CrMn₂Co (Fm3̄m); r2SCAN meta-GGA; energy above hull: 2 meV/atom; cohesive energy: 3.84 eV/atom; states at Fermi level: 0.35 per eV per atom; unenhanced Sommerfeld coefficient: 3.28 mJ/(mol K²); density: 7.22 g/cm³
Pr₃Zn₁₁ (Immm); r2SCAN meta-GGA; energy above hull: 18 meV/atom; states at Fermi level: 0.45 per eV per atom; unenhanced Sommerfeld coefficient: 14.8 mJ/(mol K²); density: 7.24 g/cm³
NdRh₂Ge₂ (I4/mmm); r2SCAN meta-GGA; energy above hull: 0.0 meV/atom; states at Fermi level: 0.54 per eV per atom; unenhanced Sommerfeld coefficient: 6.30 mJ/(mol K²); density: 9.11 g/cm³
ordered Rb₀.₅Na₀.₅Hg₂ (P6/mmm); r2SCAN meta-GGA; energy above hull: 0.0 meV/atom; cohesive energy: 0.90 eV/atom; states at Fermi level: 0.40 per eV per atom; unenhanced Sommerfeld coefficient: 2.82 mJ/(mol K²); density: 8.24 g/cm³; formation energy with spin-orbit coupling: -0.301 eV/atom
CsRb₂Cu₂Cl₆ (C2/m); r2SCAN+U+rVV10; energy above hull: 72 meV/atom; states at Fermi level: 0.51 per eV per atom; unenhanced Sommerfeld coefficient: 13.2 mJ/(mol K²); density: 3.05 g/cm³
MnFe (Pmma); r2SCAN meta-GGA; energy above hull: 138 meV/atom; cohesive energy: 3.81 eV/atom; states at Fermi level: 0.57 per eV per atom; unenhanced Sommerfeld coefficient: 2.70 mJ/(mol K²); density: 6.89 g/cm³
Y₅Mg₄Hf (P4/mmm); r2SCAN meta-GGA; energy above hull: 62 meV/atom; cohesive energy: 3.41 eV/atom; states at Fermi level: 0.83 per eV per atom; unenhanced Sommerfeld coefficient: 19.6 mJ/(mol K²); density: 4.34 g/cm³; formation energy with spin-orbit coupling: -0.029 eV/atom
YSc₄Pd₅ (P4/mmm); r2SCAN meta-GGA; energy above hull: 9 meV/atom; cohesive energy: 4.97 eV/atom; states at Fermi level: 0.52 per eV per atom; unenhanced Sommerfeld coefficient: 12.3 mJ/(mol K²); density: 7.17 g/cm³
Ag₃Au₃Zn₁₀ (P6̄2m); r2SCAN meta-GGA; energy above hull: 82 meV/atom; cohesive energy: 2.16 eV/atom; states at Fermi level: 0.18 per eV per atom; unenhanced Sommerfeld coefficient: 6.9 mJ/(mol K²); density: 10.16 g/cm³; formation energy with spin-orbit coupling: -0.068 eV/atom
Ba₂CuSbO₆ (I4/mmm); r2SCAN meta-GGA; energy above hull: 51 meV/atom; cohesive energy: 4.77 eV/atom; states at Fermi level: 0.07 per eV per atom; unenhanced Sommerfeld coefficient: 1.7 mJ/(mol K²); density: 6.79 g/cm³; formation energy with spin-orbit coupling: -2.006 eV/atom
ScAu₈Zn₂ (C2/m); r2SCAN meta-GGA; energy above hull: 17 meV/atom; cohesive energy: 3.47 eV/atom; states at Fermi level: 0.23 per eV per atom; unenhanced Sommerfeld coefficient: 5.8 mJ/(mol K²); density: 15.53 g/cm³; formation energy with spin-orbit coupling: -0.356 eV/atom
Hf₂WGa₂ (P4/mbm); r2SCAN meta-GGA; energy above hull: 84 meV/atom; cohesive energy: 5.67 eV/atom; states at Fermi level: 0.48 per eV per atom; unenhanced Sommerfeld coefficient: 5.65 mJ/(mol K²); density: 12.95 g/cm³; formation energy with spin-orbit coupling: -0.398 eV/atom
YAg₃Ga (Pmmn); r2SCAN meta-GGA; energy above hull: 99 meV/atom; cohesive energy: 3.36 eV/atom; states at Fermi level: 0.37 per eV per atom; unenhanced Sommerfeld coefficient: 4.40 mJ/(mol K²); density: 8.17 g/cm³
MnNiGe (P6̄2m); r2SCAN meta-GGA; energy above hull: 0.0 meV/atom; cohesive energy: 4.25 eV/atom; states at Fermi level: 0.49 per eV per atom; unenhanced Sommerfeld coefficient: 3.45 mJ/(mol K²); density: 7.78 g/cm³
Nb3AuC2 (P63/mmc); r2SCAN meta-GGA; energy above hull: 43 meV/atom; cohesive energy: 6.84 eV/atom; states at Fermi level: 0.40 per eV per atom; unenhanced Sommerfeld coefficient: 5.70 mJ/(mol K²); density: 9.99 g/cm³; formation energy with spin-orbit coupling: -0.527 eV/atom
ScNiPdPt (Pmmm); r2SCAN meta-GGA; energy above hull: 21 meV/atom; cohesive energy: 5.42 eV/atom; states at Fermi level: 0.72 per eV per atom; unenhanced Sommerfeld coefficient: 6.84 mJ/(mol K²); density: 11.44 g/cm³; formation energy with spin-orbit coupling: -0.796 eV/atom